Simulation summary

* SnGeTe2 in Cm: DFT-PBEsol volume of the unit cell 226.9 Å³, number of formula units Z 2, volume per atom 28.36 Å³
* PbBrCl in P21/m: r²SCAN+rVV10 unit cell volume (Z = 2) 184.1 Å³
* Rb3Au3PbTe in R3m: r²SCAN+rVV10 unit-cell volume (hexagonal axes, Z = 3) 781.9 Å³
* Pd4Bi4Te3Se in R3: PET-MAD-S 1.6 (machine-learned potential) unit cell volume (hexagonal axes) 894.6 Å³, number of formula units Z 3
* CaSc2Se4 in Fd-3m: DFT (r2SCAN) unit cell volume (56 atoms) 1535 Å³
* PbSnF2Br2 in P4mm: PET-MAD-S 1.6 (machine-learned potential) conventional cell volume (Z = 1) 132.3 Å³
* Ba(IO3)2 in C2/c: DFT-PBE volume of the conventional unit cell (Z = 4) 711.7 Å³, volume per atom 19.77 Å³
* TaSTe in P-6m2: PBE+D3(BJ) cell volume V 128.6 Å³, number of atoms in the cell 6
* CaGaBSnO6 in R3: SevenNet-0 (machine-learned potential) conventional cell volume (hexagonal axes) 375.7 Å³, number of formula units Z 3, volume per atom 12.52 Å³
* CoPdNi2 in I-4m2: PET-OMat-S (machine-learned potential) volume of the unit cell 96.08 Å³, number of formula units Z 2
* Nb2MnRh9 in P4/mmm: DFT (r2SCAN) unit cell volume (Z = 1) 171.0 Å³
* InBrF2 in C2/m: HSE06+D3 unit-cell volume (16 atoms) 331.2 Å³, volume per atom 20.70 Å³
* SrSnTe2 in R-3m: PET-OMat-S (machine-learned potential) unit-cell volume (hexagonal axes, 12 atoms) 431.0 Å³, volume per atom 35.91 Å³
* Cr3Pd13 in Amm2: DFT (r2SCAN) volume of the conventional unit cell (Z = 2) 473.3 Å³
* TiAl in R-3m: SevenNet-l3i5 (machine-learned potential) volume of the unit cell (hexagonal axes, Z = 3) 99.93 Å³
* BaTh2W6Si6C3 in P4/mmm: DFT (r2SCAN) cell volume (Z = 1) 297.5 Å³, volume per atom 16.53 Å³
* Ra2NiTe3O12 in R-3m: r²SCAN+U unit cell volume (hexagonal axes, 54 atoms) 784.6 Å³
* Bi2CuCoO6 in I4/m: r²SCAN+U+rVV10 cell volume V 226.8 Å³, number of formula units Z 2, volume per atom 11.34 Å³
* Cs2KLi3Sb2 in R3m: DFT (r2SCAN) unit cell volume (hexagonal axes) 905.5 Å³, number of atoms in the cell 24
* Zn4Se3S in Pm-3m: DFT-PBE unit cell volume 149.5 Å³, number of formula units Z 1
* NaCa2C6S2 in R3m: DFT (r2SCAN) cell volume V (hexagonal axes) 541.9 Å³, number of formula units Z 3
* AgAs2O6 in P3112: DFT (r2SCAN) volume of the unit cell (Z = 3) 298.4 Å³, volume per atom 11.05 Å³
* Sr2TmBiO6 in R-3: DFT (r2SCAN) unit cell volume (hexagonal axes, 30 atoms) 438.6 Å³
* PtAu2Zn in Cmm2: DFT-PBEsol unit cell volume 124.4 Å³, number of atoms in the cell 8